| crystal | symmetry | functional | remark | bulk over shear modulus | longitudinal sound speed [km/s] | transverse sound speed [km/s] | mean sound speed [km/s] | Debye temperature [K] | minimum lattice thermal conductivity [W/(m K)] | experiment |
|---|---|---|---|---|---|---|---|---|---|---|
| Cs3CdH5 | I4/mcm | DFT-r2SCAN | - | 1.49 | 2.53 | 1.50 | 1.67 | 170 | 0.36 | - |
| VPd<sub>2</sub>Au | No. 47 | DFT-r2SCAN | metallic, and in good metals electrons carry most of the heat | 2.58 | 4.56 | 2.30 | 2.58 | 310 | 0.83 | - |
| AgGaSe<sub>2</sub> (silver gallium diselenide) | No. 115 | r2SCAN+rVV10 | - | 3.63 | 3.82 | 1.72 | 1.93 | 199 | 0.48 | AgGaSe2 (chalcopyrite, I-42d): Debye temperature = 156 K |
| CoRuAlGe | No. 216 | DFT-r2SCAN | metallic, and in good metals electrons carry most of the heat | 2.71 | 5.94 | 2.95 | 3.31 | 425 | 1.2 | - |